First-principles data

With r2SCAN, we obtain for CsCl-type OsTi a ratio of absorption cross-section to particle volume for a small sphere suspended in water at wavelengths of 400 to 700 nm of 5.1 μm²/μm³ and a ratio of absorption cross-section to particle volume for a small sphere suspended in water at wavelengths of 700 to 1350 nm of 1.4 μm²/μm³.
With r2SCAN, we obtain for Ga$_{2}$ZnAg$_{8}$ in C2/m a ratio of absorption cross-section to particle volume for a small sphere suspended in water at wavelengths of 400 to 700 nm of 18 μm²/μm³ and a ratio of absorption cross-section to particle volume for a small sphere suspended in water at wavelengths of 700 to 1350 nm of 2.1 μm²/μm³.